First-principles data

Compound  Space group  Method  Result
NbPt2S6  C2/m, no. 12  PBE+D3(BJ)  conventional cell volume (18 atoms) 338.8 Å³
Au2MgSiS4  Pmn2_1, no. 31  vdW-DF2  unit-cell volume 385.9 Å³; number of atoms in the cell 16
ZrFeNiSi2  I-4m2, no. 119  MACE-MPA-0 (machine-learned potential)  volume of the unit cell (10 atoms) 138.2 Å³
cubic antiperovskite Mg3NSb  -  vdW-DF-cx  cell volume (5 atoms) 84.59 Å³